Li2CdSnTe2Se2 (Fmm2) | MACE-MPA-0 (machine-learned potential) | G$_H$: 11.51 GPa | Hill-averaged Young's modulus: 30.08 GPa | max. Γ phonon freq. (computed cell): 332.5 cm-1 | energy of mixing ΔE$_{mix}$ (reference states: Li$_2$CdSnTe$_4$ and Li$_2$CdSnSe$_4$, both in space group I$\bar{4}$2m): 4.833 meV/atom | ν$_H$: 0.306 | isotropic aggregate V$_P$: 3.017 km s⁻¹
La₃CuSnSe₇ (P6₃) | r²SCAN with spin–orbit coupling | Seebeck coefficient at zero doping and 900 K with 1/τ(E) ∝ DOS(E): -332 μV/K